First-principles data

With r²SCAN with hybrid band edges, we obtain for a film of a-InTaO₄ on GaN (remark: a learned potential made the glass) a valence-band edge of GaN above that of InTaO₄ of 1.157 eV.